Simulation summary

FeCo₃Ag intermetallic (Cmcm, #63)
functional: EAM (force field)
volume of the unit cell: 253.6 Å³
number of atoms in the cell: 20

MgHgS2 (P3m1)
functional: PET-OMAD-S (machine-learned potential)
volume of the unit cell: 191.2 Å³
number of atoms in the cell: 8

Ni₂SnPbO₆ (nickel tin lead oxide) (R3, #146)
functional: MACE-MPA-0 (machine-learned potential)
volume of the unit cell (hexagonal axes): 357.4 Å³
number of formula units Z: 3

Cs2TeF4Cl2 (I4/mmm)
functional: r2SCAN+D4
volume of the unit cell: 548.6 Å³
number of atoms in the cell: 18

In₄Ga₃P₅As₂ (R3m, #160)
functional: PET-OMat-S (machine-learned potential)
volume of the unit cell (hexagonal axes): 846.0 Å³
number of atoms in the cell: 42

MgPb2Sn2Se5 (R3m)
functional: vdW-DF
volume of the unit cell (hexagonal axes, Z = 3): 883.3 Å³
volume per atom: 29.44 Å³

IrRh₂ intermetallic (P-3m1, #164)
functional: PET-OMat-S (machine-learned potential)
volume of the unit cell: 42.57 Å³
number of atoms in the cell: 3

AgInPo₂ (I-42d, #122)
functional: r2SCAN+rVV10
volume of the unit cell (16 atoms): 585.8 Å³
volume per atom: 36.61 Å³

Nb₅Mo intermetallic (Cmmm, #65)
functional: OFR2
volume of the unit cell: 206.6 Å³
number of formula units Z: 2

V₃Ni₄ intermetallic (I4/mmm, #139)
functional: r2SCAN meta-GGA
volume of the unit cell: 162.5 Å³
number of atoms in the cell: 14
volume per atom: 11.61 Å³

CaPaAsO₂ (I4mm, #107)
functional: r2SCAN meta-GGA
volume of the unit cell: 176.0 Å³
number of formula units Z: 2

BaCaSi (barium calcium silicide) (Pnma, #62)
functional: r2SCAN+rVV10
volume of the unit cell (12 atoms): 391.2 Å³

Zr₃TiO₈ (zirconium titanium oxide) (I-42m, #121)
functional: HSE06 hybrid DFT
volume of the unit cell: 263.3 Å³
number of atoms in the cell: 24

Hf₃Se₂ (hafnium selenide) (I4/mmm, #139)
functional: vdW-DF-cx
volume of the unit cell: 204.8 Å³
number of atoms in the cell: 10
volume per atom: 20.48 Å³

Ba2AuCd5 (Cmcm)
functional: r2SCAN meta-GGA
volume of the unit cell (Z = 4): 925.8 Å³
volume per atom: 28.93 Å³

Mg₂RuSi₂ (magnesium ruthenium silicide) (C2/m, #12)
functional: r2SCAN meta-GGA
volume of the unit cell (Z = 4): 335.4 Å³

InGaSi₂Te₆ (R3, #146)
functional: r2SCAN+rVV10
volume of the unit cell (hexagonal axes): 903.6 Å³
number of atoms in the cell: 30

Ba₄TeSe₃ (Pm-3m, #221)
functional: MACE-MPA-0+D3(BJ) (machine-learned potential)
volume of the unit cell: 301.2 Å³
number of formula units Z: 1

CoNiSi2 (Pmn21)
functional: GFN1-xTB (tight binding)
volume of the unit cell: 102.5 Å³
number of formula units Z: 2
volume per atom: 12.82 Å³

V₄GaC₂Sb (P-6m2, #187)
functional: r2SCAN meta-GGA
volume of the unit cell: 101.8 Å³
number of atoms in the cell: 8

RuO4 (C2/c)
functional: PET-MAD-S 1.6+D3(BJ) (machine-learned potential)
volume of the unit cell: 303.4 Å³
number of formula units Z: 4

ZrTi₃NbN₅ (zirconium titanium niobium nitride) (I4mm, #107)
functional: DFT (PBEsol)
volume of the unit cell (20 atoms): 202.9 Å³
volume per atom: 10.15 Å³

CsTlSiCl₅Br (Imm2, #44)
functional: r2SCAN+SOC
volume of the unit cell (Z = 2): 516.0 Å³

HfAl₄GeSb (Pmm2, #25)
functional: r2SCAN meta-GGA
volume of the unit cell: 299.9 Å³
number of formula units Z: 2

ZrW₂Mo₅ intermetallic (I4/mmm, #139)
functional: EAM (force field)
volume of the unit cell (Z = 2): 261.1 Å³

Pt₅Hg₂Al intermetallic (P4/mmm, #123)
functional: r2SCAN meta-GGA
volume of the unit cell (Z = 1): 129.8 Å³

Ga₈PN₅As₂ (Imm2, #44)
functional: MACE-MPA-0 (machine-learned potential)
volume of the unit cell: 495.1 Å³
number of formula units Z: 2

Sc₃PtAu₂ intermetallic (P4/mmm, #123)
functional: HSE06 hybrid DFT
volume of the unit cell: 113.5 Å³
number of formula units Z: 1

AlNbC₂ (aluminum niobium carbide) (P-6, #174)
functional: DFT (PBE)
volume of the unit cell: 140.3 Å³
number of formula units Z: 3
volume per atom: 11.69 Å³

Nb₅Mn intermetallic (Cmmm, #65)
functional: r2SCAN+rVV10
volume of the unit cell: 199.4 Å³
number of formula units Z: 2

VTa2NbO8 (Pmmm)
functional: DFT (PBEsol)
volume of the unit cell: 136.3 Å³
number of formula units Z: 1

Na₃Sr₂TaO₆ (sodium strontium tantalum oxide) (C2/m, #12)
functional: PBE0
volume of the unit cell: 344.4 Å³
number of atoms in the cell: 24
volume per atom: 14.35 Å³